compound; space group; theory; result; observed
Mn1 O6 Pb2 Ti1; I4mm, #107; r2SCAN meta-GGA; net magnetic moment 0.00 μB/atom; -
rock salt calcium oxide; Fm-3m, #225; DFT (PBEsol); calculated band gap 3.55 eV; band gap 7.09 eV (rock-salt)